La$_{3}$BiN (space group P6$_{3}$/mmc, hexagonal) by r2SCAN+rVV10 => unit cell volume 264.9 Å³, number of atoms in the cell 10
InB$_{2}$ (space group P6/mmm, hexagonal) by PBEsol+SOC => unit cell volume 34.57 Å³, number of atoms in the cell 3
TaPt (space group Cmcm, orthorhombic) by r2SCAN+SOC => unit cell volume 132.4 Å³, number of atoms in the cell 8, volume per atom 16.55 Å³
Cs$_{2}$CuAsF$_{6}$ (space group P4/mmm, tetragonal) by PBE+U => unit cell volume 187.0 Å³, number of atoms in the cell 10
Ca3SbAs (space group Pnma) by r2SCAN+rVV10 => unit cell volume 631.2 Å³, number of formula units Z 4, volume per atom 31.56 Å³
cadmium telluride by PBE+D3(BJ) => unit cell volume 281.3 Å³, number of formula units Z 4
CsRbMg$_{2}$I$_{6}$ (space group P$\bar{6}$m2, hexagonal) by DFT (PBE) => unit cell volume 429.4 Å³, number of formula units Z 1
niningerite (magnesium sulfide) by DFT (PBEsol) => unit cell volume 138.8 Å³, number of atoms in the cell 8
ordered Al$_{0.25}$In$_{0.25}$Ga$_{0.5}$Sb (space group P222, orthorhombic) by PET-OMat-S (machine-learned potential) => unit cell volume (8 atoms) 201.9 Å³
Li3PO4 (space group I-42m) by r2SCAN meta-GGA => unit cell volume (16 atoms) 151.8 Å³
Rh$_{2}$CoAl$_{3}$ (space group P$\bar{3}$m1, trigonal) by r2SCAN meta-GGA => unit cell volume (6 atoms) 75.76 Å³
ZrHf$_{4}$Co (space group P4/mmm, tetragonal) by DFT (PBEsol) => unit cell volume 116.0 Å³, number of formula units Z 1
PtMnSi (space group F-43m) by DFT (PBEsol) => unit cell volume (12 atoms) 188.9 Å³
Ti$_{2}$VMoTe$_{8}$ (space group Pmm2, orthorhombic) by r2SCAN+rVV10 => unit cell volume 322.6 Å³, number of atoms in the cell 12
PbSiGe$_{2}$ (space group Cm, monoclinic) by DFT (PBE) => unit cell volume 651.2 Å³, number of formula units Z 6, volume per atom 27.13 Å³
TiZr$_{2}$NbN$_{4}$ (space group P$\bar{6}$m2, hexagonal) by DFT (PBEsol) => unit cell volume (Z = 1) 86.44 Å³
octasulfur monoxide (space group Pca2$_{1}$, orthorhombic) by r2SCAN+D3(BJ) => unit cell volume (Z = 4) 832.9 Å³, volume per atom 23.14 Å³
NaInSe2 (space group R-3m) by HSE06+D3 => unit cell volume (hexagonal axes) 271.1 Å³, number of formula units Z 3
AlB$_{7}$N$_{8}$ (space group Pmm2, orthorhombic) by PBE+D3(BJ) => unit cell volume 155.3 Å³, number of formula units Z 1, volume per atom 9.707 Å³
Sr3Cd (space group Fm-3m) by DFT (PBE) => unit cell volume 668.7 Å³, number of atoms in the cell 16
cubic Laves phase CaIr$_{2}$ by DFT (PBE) => unit cell volume 435.1 Å³, number of formula units Z 8, volume per atom 18.13 Å³
BaPtBr5 (space group C2/c) by r2SCAN+rVV10 => unit cell volume (28 atoms) 815.6 Å³
Cs$_{2}$AgGaCl$_{6}$ (space group P4/mmm, tetragonal) by DFT (PBEsol) => unit cell volume 265.1 Å³, number of formula units Z 1, volume per atom 26.51 Å³
AgIBr$_{2}$ (space group C2/m, monoclinic) by HSE06 hybrid DFT => unit cell volume (8 atoms) 271.4 Å³, volume per atom 33.92 Å³
rock-salt ThN (space group Fm-3m) by optB88-vdW => unit cell volume 138.9 Å³, number of atoms in the cell 8, volume per atom 17.36 Å³
ScAl$_{2}$Te$_{4}$ (space group R$\bar{3}$m, rhombohedral) by r2SCAN+rVV10 => unit cell volume (hexagonal axes) 651.6 Å³, number of formula units Z 3, volume per atom 31.03 Å³
TiTaMoIr (space group F$\bar{4}$3m, cubic) by PET-OMat-S (machine-learned potential) => unit cell volume 254.3 Å³, number of formula units Z 4, volume per atom 15.89 Å³
niobium tetrafluoride (space group I4/mmm, tetragonal) by r2SCAN+D3(BJ) => unit cell volume (10 atoms) 131.3 Å³
half-Heusler lithium zinc arsenide (space group F$\bar{4}$3m, cubic) by r2SCAN meta-GGA => unit cell volume (Z = 4) 205.9 Å³, volume per atom 17.16 Å³
Zr2TaSb (space group P4/mmm) by rSCAN => unit cell volume 83.98 Å³, number of formula units Z 1, volume per atom 21.00 Å³
CsKS (space group F$\bar{4}$3m, cubic) by DFT (PBEsol) => unit cell volume 464.1 Å³, number of formula units Z 4
Cu$_{3}$Cd$_{4}$Ga (space group I4/mcm, tetragonal) by r2SCAN meta-GGA => unit cell volume 533.8 Å³, number of formula units Z 4, volume per atom 16.68 Å³